Simulation summary

rock-salt YO / r2SCAN+rVV10 / volume of the conventional unit cell 109.4 Å³ / number of atoms in the cell 8
CdZn3Se3Te in P3m1 / r²SCAN / volume of the conventional unit cell 204.7 Å³ / number of formula units Z 1
hexagonal Ni$_{6}$Ge$_{2}$Si in P$\bar{6}$ / PET-OMat-S (machine-learned potential) / unit cell volume (Z = 1) 105.1 Å³
chalcopyrite BeSnP$_{2}$ / LDA / unit cell volume 305.2 Å³ / number of atoms in the cell 16
monoclinic Ag$_{8}$SbAsP in C2 / PBEsol / volume of the unit cell (22 atoms) 405.2 Å³
orthorhombic ZnGaPO in Pca2$_{1}$ / PBEsol / volume of the unit cell (16 atoms) 247.8 Å³
L12 ZrRh$_{3}$ / r²SCAN / volume of the conventional unit cell (4 atoms) 60.68 Å³
CaScCu2Si2 in P-3m1 / LDA / unit-cell volume 99.82 Å³ / number of formula units Z 1 / volume per atom 16.64 Å³
triclinic In$_{2}$IClBr$_{4}$ in P1 / HSE06+D3 / unit-cell volume 269.5 Å³ / number of formula units Z 1
alpha-BeSO$_{4}$ / PBEsol / cell volume 142.3 Å³ / number of atoms in the cell 12 / volume per atom 11.86 Å³
monoclinic SrP$_{2}$O$_{4}$F$_{4}$ in C2/c / r2SCAN+rVV10 / volume of the unit cell (44 atoms) 643.7 Å³
InAgGeS₄ in I-4 / WC / volume of the conventional unit cell (Z = 2) 333.7 Å³
hexagonal TaC in P6$_{3}$/mmc / PBEsol / conventional cell volume (4 atoms) 51.58 Å³
Fe3Al in Fm-3m / LDA (remark: doubtful) / volume of the conventional unit cell (Z = 4) 169.5 Å³
rhombohedral LaNi$_{2}$Si in R$\bar{3}$m / rev-vdW-DF2 / volume of the unit cell (hexagonal axes, Z = 3) 207.3 Å³ / volume per atom 17.28 Å³
cubic La$_{2}$C$_{3}$ in I$\bar{4}$3d / PET-OMat-S (machine-learned potential) / unit cell volume (Z = 8) 680.2 Å³
cubic inverse perovskite Sr$_{3}$SiO / r2SCAN+rVV10 / cell volume 126.2 Å³ / number of atoms in the cell 5
Ti6Ga2N in P-3m1 / r2SCAN+D3(BJ)-ATM / unit-cell volume 131.2 Å³ / number of atoms in the cell 9
AcSBr in P4/nmm / PBEsol / volume of the unit cell 184.3 Å³ / number of atoms in the cell 6
ZnCdSi in Fmmm / PBEsol / volume of the conventional unit cell 422.5 Å³ / number of atoms in the cell 24
MoWO6 in P4mm / PBEsol+U / unit cell volume 111.4 Å³ / number of formula units Z 1
monoclinic LaHgO$_{2}$Cl in P2$_{1}$/m / r²SCAN / unit-cell volume (10 atoms) 195.6 Å³ / volume per atom 19.56 Å³
orthorhombic TiSnSe$_{4}$ in P222$_{1}$ / SOGGA / cell volume 326.8 Å³ / number of atoms in the cell 12 / volume per atom 27.24 Å³
monoclinic CuMnSe$_{2}$O$_{6}$ in P2$_{1}$/c / PBE+U / volume of the unit cell 251.0 Å³ / number of formula units Z 2
orthorhombic Hg$_{3}$ZnS$_{2}$Se$_{2}$ in Cmm2 / PET-MAD-S 1.6 (machine-learned potential) / unit cell volume 416.4 Å³ / number of formula units Z 2 / volume per atom 26.03 Å³
monoclinic Ta$_{3}$O$_{5}$F$_{4}$ in C2/m / r²SCAN / cell volume 739.2 Å³ / number of formula units Z 4
trigonal YGa$_{2}$N$_{3}$ in P$\bar{3}$m1 / PBE / cell volume V 68.62 Å³ / number of atoms in the cell 6
AgBi4Te2 in P3m1 / r2SCAN+rVV10 / volume of the conventional unit cell 454.7 Å³ / number of atoms in the cell 14
Pb3Cd2S4Se in R3m / MACE-MPA-0 (machine-learned potential) / unit-cell volume (hexagonal axes) 748.8 Å³ / number of formula units Z 3
cubic Nb in Fm$\bar{3}$m / GFN1-xTB (tight binding) / unit cell volume 76.55 Å³ / number of atoms in the cell 4
orthorhombic CrRh$_{2}$ in Immm / r²SCAN (remark: not the ground state; doubtful: a missing or small moment may come from starting with too little spin, or none) / unit cell volume 77.97 Å³ / number of formula units Z 2
β-NbH / r²SCAN / unit cell volume 82.96 Å³ / number of atoms in the cell 8